r²SCAN gives Pt3Cu2Ag [P-3m1, No. 164] a DOS at the Fermi level of 0.39 per eV per atom.

r²SCAN predicts that Sc3Fe [Cmcm, No. 63] has a DOS at the Fermi level of 0.74 per eV per atom.

r²SCAN predicts that NiPdPt2 [P4/mmm, No. 123] has a DOS at the Fermi level of 0.70 per eV per atom.

r²SCAN predicts that CaLaPd2Zn2 [P-3m1] has a DOS at the Fermi level of 0.74 per eV per atom.

r²SCAN+rVV10 predicts that CuAuTe [C2/m, No. 12] has a DOS at the Fermi level of 0.18 per eV per atom.

r²SCAN predicts that MoPd6Pt2 [C2/m, No. 12] has a DOS at the Fermi level of 0.77 per eV per atom.

r²SCAN gives ScCu4Ga2 [R-3m, No. 166] a DOS at the Fermi level of 0.52 per eV per atom.

r²SCAN+rVV10 gives La4CBiSb [Cmcm, No. 63] a DOS at the Fermi level of 0.55 per eV per atom.

r²SCAN gives LuNi4Au [F-43m] a DOS at the Fermi level of 0.86 per eV per atom.

r²SCAN gives Ag5In3 [Cmmm, No. 65] a DOS at the Fermi level of 0.30 per eV per atom.

r²SCAN gives Cu2MnInS4 [I-42m] a DOS at the Fermi level of 0.40 per eV per atom.

r²SCAN gives HoNiSn [P-62m, No. 189] a DOS at the Fermi level of 0.35 per eV per atom.

r²SCAN predicts that LaRh5Sn2 [Immm, No. 71] has a DOS at the Fermi level of 0.67 per eV per atom.

r²SCAN predicts that Mg3ZnGa2 [Cmmm] has a DOS at the Fermi level of 0.32 per eV per atom.

r²SCAN+rVV10 gives LaIrBr [P-3m1] a DOS at the Fermi level of 0.23 per eV per atom.

r²SCAN predicts that Sr2AgAu4Si3 [P-4m2, No. 115] has a DOS at the Fermi level of 0.32 per eV per atom.

r²SCAN predicts that V3GeC2 [P63/mmc] has a DOS at the Fermi level of 0.70 per eV per atom.

r²SCAN predicts that TiFe6Al [P4/mmm, No. 123] has a DOS at the Fermi level of 0.43 per eV per atom.

r²SCAN gives MnAu7 [Fm-3m, No. 225] a DOS at the Fermi level of 0.36 per eV per atom.

r²SCAN+rVV10 predicts that niobium triselenide [P21/m, No. 11] has a DOS at the Fermi level of 0.17 per eV per atom.

r²SCAN gives Ag6Ga8Sn [R-3, No. 148] a DOS at the Fermi level of 0.36 per eV per atom.

r²SCAN predicts that Nb2FeSi2 [C2/m, No. 12] has a DOS at the Fermi level of 0.50 per eV per atom.

r²SCAN gives Zr2Pd3Cu4 [C2/m, No. 12] a DOS at the Fermi level of 0.38 per eV per atom.

r²SCAN+rVV10 predicts that Ba7AsS5 [Cmcm, No. 63] has a DOS at the Fermi level of 0.22 per eV per atom.